Simulation summary

With r2SCAN+rVV10, we obtain for I-MoCu$_{2}$S$_{4}$ (I$\bar{4}$2m) (temp. 300 K) a 100 × F$_{cubic}$/F$_{harmonic}$ at classical thermal displacements of 17, a percentage contribution of four-phonon processes to the scattering of heat-carrying phonons of 10 and a wave-like tunneling share of κ$_{L}$ in percent of 2.
With PET-OMat-S (machine-learned potential), we obtain for Rh$_{4}$MnTa$_{3}$ (I4/mmm) an average volume per atom of 15.3 Å³/atom.
With r2SCAN with HSE06 band edges, we obtain for a missing Zn atom ($\mathrm{V_{Zn}}$) in ZnYAsO (P4/nmm) (at the allowed chemical potentials that minimize its formation energy) (remark: further charges may be stable) an energy of formation for net charge +2 with the electron chemical potential at the VBM of 1.88 eV, an energy of formation for net charge 0 with the electron chemical potential at the VBM of 1.41 eV and an energy of formation for net charge -2 with the electron chemical potential at the VBM of 1.48 eV.
With r2SCAN, we obtain for Sr$_{2}$SiF$_{8}$ (C2/m) an energy above the hull (EAH) of 37 meV per atom, a cohesive energy (E$_{coh}$) of 5.28 eV atom⁻¹ and a volumetric mass density of 3.80 g/cm^3.
Calculations on Hf2W3Mn (R-3m) with HSE06 yield a density of states within about 0.2 eV of the Fermi energy of 0.361 states/eV per atom, a Hill shear modulus of 102.9 GPa, a polycrystalline Young's modulus (Hill) of 269.1 GPa, an elastic stiffness constant C$_{11}$ of 387.3 GPa, an elastic stiffness constant C$_{12}$ of 170.1 GPa and an elastic stiffness constant C$_{13}$ of 156.7 GPa.
With r2SCAN+rVV10, we obtain for ReCl$_{3}$ (R$\bar{3}$m) a minimum Re–Cl interatomic distance of 2.25 Å.
With r2SCAN, we obtain for PuZnF$_{5}$ (C2/c) an average volume per atom of 15.7 Å³/atom.
Calculations on HgTi$_{2}$I$_{2}$Br$_{2}$ (C2/m) with PBEsol yield an average volume per atom of 28.9 Å³/atom.